Q: What does r2SCAN give for BaSr₂TiO₅ (space group Immm, orthorhombic)?
A: The V/N is 15.1 Å3/atom.

Task: estimate the r2SCAN result for Sc₂ZrWOs₄ (space group P4/mmm, tetragonal).
Answer: V/N 16.3 Å3/atom

Task: estimate the r2SCAN result for Ag₁₅In₄Al (space group P4/mmm, tetragonal).
Answer: V/N 18.0 Å3/atom

Q: What does r2SCAN+U give for a random alloy of CaV0.25Fe0.75O3 (space group Pnma)?
A: The V/N is 10.9 Å3/atom.